orthorhombic Zn$_{4}$CdSe$_{4}$S [Imm2], substitutional arsenic on the sulfur site
functional: r2SCAN, against HSE06's band edges
acceptor level above the VBM: 0.87 eV
deepest defect level measured from the nearest band edge: 0.87 eV